Q: What does r²SCAN+rVV10 give for SrTcO4I (C2/m)?
A: The electron effective mass m* is 4.00 m_e.

Q: What does r²SCAN+U give for LiWF5 (C2/c, #15)?
A: The W spin moment magnitude (with SOC) is 0.89 Bohr magnetons.

Task: estimate the r2SCAN result for a (001) slab of BaFe2IrO6(O2) (P-1, #2) (terminated by a half-occupied layer of Ba, with O beneath).
Answer: site-projected magnetic moment of the outermost Fe atoms 2.71 Bohr magnetons and site-projected magnetic moment of the outermost Ir atoms 0.69 Bohr magnetons

Q: What does r²SCAN with HSE06 band edges give for a Mg-for-Cu substitution in Cu2HgGeSeS3 (Cm, #8) (in the growth regime where the defect forms most readily) (remark: further charges may be stable)?
A: The E_form (EF at midgap) is 0.41 eV.

Q: What does r²SCAN+U give for NiCoF4 (Cmmm, #65)?
A: The Pugh's ductility index (B/G) is 3.39, the speed of longitudinal sound waves is 5.98 km s⁻¹, the transverse speed of sound is 2.75 km s⁻¹, the average acoustic velocity is 3.10 km s⁻¹, the Debye temp. is 410 K and the minimal lattice thermal conductivity (k_min) is 1.3 W/(m·K).

Q: What does r²SCAN shifted to the HSE06 gap give for Re4Si7 (Cm, #8)?
A: The static refractive index n(0) is 4.17, the high-frequency dielectric constant is 17.4, the 589 nm refractive index is 4.73, the long-wavelength birefringence is 0.386, the 589 nm birefringence is 1.437 and the photon energy hν at the 1 per micron onset of direct absorption is 0.99 eV.

Q: What does r²SCAN+U give for CrSnO2 (R-3m)?
A: The spectral width of the indefinite-permittivity range is 2.61 eV and the average interband ε₂ between 800 and 2500 nm is 1.6.

Q: What does r²SCAN+rVV10 give for YCuMgTe3 (P21/m)?
A: The dE_g/dP is -34.2 meV/GPa, the calculated volumetric deformation potential of the energy gap is 1.51 eV, the calculated change in the smallest direct energy gap per unit volumetric strain is 1.13 eV and the bulk modulus under hydrostatic loading is 44.1 GPa.

Task: estimate the r2SCAN result for Fe2Co3 (C2/m, #12).
Answer: NN Fe–Co separation 2.42 Å and Co–Co nearest-neighbor distance 2.45 Å

Q: What does HSE06 give for Co2Pt2O7 (Fd-3m)?
A: The calculated single-spin-channel band gap is 3.94 eV.

Q: What does r2SCAN give for Ba2PN3 (P-1) (at 600 K)?
A: The frequency below which phonons contribute 50% of κL is 48 cm^-1 and the frequency below which phonons contribute 90% of κL is 620 cm^-1.

Q: What does r2SCAN give for La3Mg7In2 (R-3m)?
A: The average QTAIM charge of La is 0.98 e, the average QTAIM charge of Mg is 0.30 e and the average QTAIM charge of In is -2.52 e.